First-principles data

When substitutional In on the Sn site (In_Sn) in K3PaSn2S6 (C2/m) is calculated with hybrid DFT (HSE06) (remark: further charges may be stable), the (1+/1-) CTL above the VBM is 1.04 eV and the (1+/1-) CTL below the CBM is 1.02 eV.
We ran hybrid DFT (HSE06) on O on F's site next to Y on Ca's site in CaF2 (Fm-3m) (remark: the host may rearrange around O_F–Y_Ca(-2)) and found that its (0/2-) CTL above the VBM is 9.35 eV and its (0/2-) CTL below the CBM is 0.10 eV.
When substitutional Mg on the In site (Mg_In) in Sr3InRhO6 (R-3c) is calculated with hybrid DFT (HSE06) (remark: further charges may be stable), the (0/1-) CTL above the VBM is 0.82 eV and the (0/1-) CTL below the CBM is 2.50 eV.
We ran DD-RSH-CAM on a native Zr interstitial (Zr_i) in Sr2ZrO4 (Pbam) (remark: further charges may be stable) and found that its (1+/0) CTL above the VBM is 5.28 eV and its (1+/0) CTL below the CBM is 1.27 eV.
When interstitial H in Cu2BeSnSe4 (I-4) is calculated with r²SCAN with HSE06 band edges, the (1+/1-) CTL above the VBM is 0.95 eV and the (1+/1-) CTL below the CBM is 0.24 eV.
When O vacancy in Ca4Nb2O9 (P21/c) (site 4e at 0.15 0.67 0.6) is calculated with hybrid DFT (HSE06) (remark: further charges may be stable; By its imaginary polar vibration the perfect crystal would distort at 0 K, and these numbers are for the undistorted form), the (2+/1+) CTL above the VBM is 4.03 eV and the (2+/1+) CTL below the CBM is 0.57 eV.
When W on Ta's site in Ta2Pd3Se8 (Pbam) is calculated with hybrid DFT (HSE06), the (1+/0) CTL above the VBM is 0.91 eV and the (1+/0) CTL below the CBM is 0.33 eV.
We ran r²SCAN with HSE06 band edges on an O-site vacancy (V_O) in baddeleyite titanium dioxide (site 4e at 0.44 0.18 0.65) (remark: further charges may be stable) and found that its (2+/1+) CTL above the VBM is 2.88 eV and its (2+/1+) CTL below the CBM is 0.96 eV.
When a N-site vacancy (V_N) in C12H12CdCl2N2O2 (P-1) is calculated with DD-RSH-CAM (remark: further charges may be stable), the (1+/0) CTL above the VBM is 2.57 eV and the (1+/0) CTL below the CBM is 2.39 eV.
When an interstitial H atom (H_i) in SrMg3TiN4 (I4_1/a) is calculated with r²SCAN with HSE06 band edges, the (1+/1-) CTL above the VBM is 2.28 eV and the (1+/1-) CTL below the CBM is 1.31 eV.
When C on O's site next to N on O's site in bixbyite In2O3 (Ia-3) is calculated with DFT (r2SCAN) (remark: C_O–N_O(+5) may not be converged), the (5+/3+) CTL above the VBM is 0.59 eV.
We ran hybrid DFT (HSE06) on Ba on Rb's site in Rb2ZnH4 (Pnma) (site 4c at 0.02 0.25 0.18) (remark: further charges may be stable) and found that its (1+/0) CTL above the VBM is 4.55 eV and its (1+/0) CTL below the CBM is 0.65 eV.
We ran hybrid DFT (HSE06) on an O-site vacancy (V_O) in C6H5K2NaO7 (sodium dipotassium citrate) (P-1) (site 2i at 0.41 0.09 0.2) (remark: further charges may be stable) and found that its (2+/1+) CTL above the VBM is 0.17 eV, its (2+/1+) CTL below the CBM is 6.07 eV, its (1+/0) CTL above the VBM is 0.55 eV and its (1+/0) CTL below the CBM is 5.69 eV.
We ran r²SCAN with HSE06 band edges on a native Ta interstitial (Ta_i) in Li5TaO5 (C2/m) (remark: further charges may be stable) and found that its (4+/3+) CTL above the VBM is 3.50 eV, its (4+/3+) CTL below the CBM is 1.86 eV, its (3+/2+) CTL above the VBM is 4.25 eV and its (3+/2+) CTL below the CBM is 1.11 eV.
We ran DD-RSH-CAM on Ga on C's site in Si2(CN2)N2 (Aea2) and found that its (0/1-) CTL above the VBM is 2.75 eV and its (0/1-) CTL below the CBM is 4.72 eV.
When substitutional N on the Sb site (N_Sb) in wurtzite aluminum antimonide (P6_3mc) is calculated with hybrid DFT (HSE06), the (0/1-) CTL above the VBM is 1.34 eV and the (0/1-) CTL below the CBM is 0.29 eV.
When a native Ba interstitial (Ba_i) in Ba4Ga2O7 (P2_1/c) is calculated with hybrid DFT (HSE06) (remark: further charges may be stable), the (2+/0) CTL above the VBM is 4.02 eV and the (2+/0) CTL below the CBM is 1.02 eV.
When an interstitial H atom (H_i) in SrSc2S4 (Pnma) is calculated with DD-RSH-CAM, the (1+/1-) CTL above the VBM is 2.21 eV and the (1+/1-) CTL below the CBM is 0.55 eV.
We ran hybrid DFT (HSE06) on substitutional F on the O site (F_O) in Pr2(HPO3)3·H2O (P2_1/c) (site 4e at 0.34 0.12 0.8) (remark: 4f levels left out) and found that its (1+/1-) CTL above the VBM is 4.13 eV and its (1+/1-) CTL below the CBM is 3.30 eV.
When an interstitial H atom (H_i) in B-type yttrium oxide is calculated with r²SCAN with HSE06 band edges, the (1+/1-) CTL above the VBM is 3.45 eV and the (1+/1-) CTL below the CBM is 2.16 eV.
When antisite Te on the Zn sublattice (Te_Zn) in Zn3BeTe4 (I-42m) (site 2a at 0 0 0) is calculated with r²SCAN+rVV10 with HSE06 band edges, the (1-/2-) CTL above the VBM is 1.58 eV and the (1-/2-) CTL below the CBM is 1.21 eV.
When Li on Zn's site in MgZnSe2 (P-4m2) is calculated with DD-RSH-CAM (remark: further charges may be stable), the (1+/1-) CTL above the VBM is 0.83 eV and the (1+/1-) CTL below the CBM is 2.90 eV.
When substitutional Al on the Si site adjacent to an interstitial F atom (Al_Si–F_i) in α-quartz silica (P3_221) is calculated with hybrid DFT (HSE06) (remark: Al_Si–F_i can rearrange into a lower defect), the (1-/2-) CTL above the VBM is 3.54 eV and the (1-/2-) CTL below the CBM is 4.24 eV.
When S on Cd's site in CdZnS2 (P-4m2) is calculated with hybrid DFT (HSE06), the (1+/0) CTL above the VBM is 0.57 eV, the (1+/0) CTL below the CBM is 1.97 eV, the (0/2-) CTL above the VBM is 2.09 eV and the (0/2-) CTL below the CBM is 0.45 eV.